- As2SeS2 [P21/c], S antisite on the As site (S_{As}), at (0.05, 0.13, 0.28) on a 4e lattice site: r2SCAN+rVV10 with HSE06 band edges (remark: further charges may be stable) zero-phonon line energy E_ZPL for capture of a hole by the defect with charge -1 0.94 eV, Franck–Condon relaxation energy on hole trapping by the -1 charge state 0.37 eV, average phonon energy ⟨ħω⟩ for hole trapping at a defect of charge -1 15 meV, lower limit on the Huang–Rhys factor for hole capture by a center of charge -1 24.7, classical energy barrier for hole capture by multiphonon emission at charge -1 0.22 eV, peak emission energy E_em for hole capture at charge -1 (if radiative) 0.57 eV
- InSbO4 [P21/c], Ni-on-In substitution (Ni_{In}): r2SCAN with HSE06 band edges ZPL position for electron capture by a center of charge +1 1.77 eV, Franck–Condon shift for electron capture at charge +1 0.83 eV, average phonon energy for electron capture in charge state +1 66 meV, lower bound on the HR factor for electron capture at charge +1 12.6, configuration-coordinate crossing-point barrier for electron capture by the +1 charge state 0.27 eV, peak emission energy E_em for electron capture at charge +1 (if radiative) 0.95 eV
- 2H-CuScO2, Sc antisite on the Cu site (Sc_{Cu}): r2SCAN with HSE06 band edges (remark: further charges may be stable) zero-phonon line energy E_ZPL for capture of a hole by the defect with charge +1 2.03 eV, Franck–Condon relaxation energy on hole trapping by the +1 charge state 0.47 eV, average phonon energy ⟨ħω⟩ for hole trapping at a defect of charge +1 68 meV, lower limit on the Huang–Rhys factor for hole capture by a center of charge +1 6.9, classical energy barrier for hole capture by multiphonon emission at charge +1 1.31 eV, peak emission energy E_em for hole capture at charge +1 (if radiative) 1.56 eV
- Zn4Te3Se [P-43m], Te vacancy defect (Vac_{Te}): r2SCAN+rVV10 with HSE06 band edges zero-phonon line energy E_ZPL for capture of a hole by the defect with charge -2 1.29 eV, Franck–Condon relaxation energy on hole trapping by the -2 charge state 0.25 eV, average phonon energy ⟨ħω⟩ for hole trapping at a defect of charge -2 20 meV, lower limit on the Huang–Rhys factor for hole capture by a center of charge -2 12.4, classical energy barrier for hole capture by multiphonon emission at charge -2 1.10 eV, peak emission energy E_em for hole capture at charge -2 (if radiative) 1.04 eV
- TiAs2O7 [C2/c], Mo-on-As substitution (Mo_{As}): r2SCAN with HSE06 band edges (remark: further charges may be stable) zero-phonon line energy E_ZPL for capture of a hole by the defect with charge 0 3.76 eV, Franck–Condon relaxation energy on hole trapping by the 0 charge state 1.10 eV, average phonon energy ⟨ħω⟩ for hole trapping at a defect of charge 0 80 meV, lower limit on the Huang–Rhys factor for hole capture by a center of charge 0 13.7, classical energy barrier for hole capture by multiphonon emission at charge 0 1.61 eV, peak emission energy E_em for hole capture at charge 0 (if radiative) 2.66 eV
- Mg3CdTe4 [P-43m], Cd antisite on the Te site (Cd_{Te}): r2SCAN+rVV10 with HSE06 band edges zero-phonon line energy E_ZPL for capture of a hole by the defect with charge +1 1.44 eV, Franck–Condon relaxation energy on hole trapping by the +1 charge state 0.71 eV, peak emission energy E_em for hole capture at charge +1 (if radiative) 0.73 eV, emission FWHM at room temperature for hole capture in charge state +1 0.46 eV
- La6WO12 [R-3], O vacancy defect (Vac_{O}), Wyckoff site 18f, x = 0.04, y = 0.81, z = 0.4: r2SCAN with HSE06 band edges (remark: further charges may be stable) zero-phonon line energy E_ZPL for capture of a hole by the defect with charge +1 3.57 eV, Franck–Condon relaxation energy on hole trapping by the +1 charge state 0.73 eV, average phonon energy ⟨ħω⟩ for hole trapping at a defect of charge +1 47 meV, lower limit on the Huang–Rhys factor for hole capture by a center of charge +1 15.7, classical energy barrier for hole capture by multiphonon emission at charge +1 2.74 eV, peak emission energy E_em for hole capture at charge +1 (if radiative) 2.83 eV
- spinel ZnSc2O4, Mg-on-Sc substitution (Mg_{Sc}): r2SCAN with HSE06 band edges (remark: further charges may be stable) ZPL position for electron capture by a center of charge 0 4.12 eV, Franck–Condon shift for electron capture at charge 0 1.18 eV, average phonon energy for electron capture in charge state 0 54 meV, lower bound on the HR factor for electron capture at charge 0 21.9, configuration-coordinate crossing-point barrier for electron capture by the 0 charge state 1.84 eV, peak emission energy E_em for electron capture at charge 0 (if radiative) 2.94 eV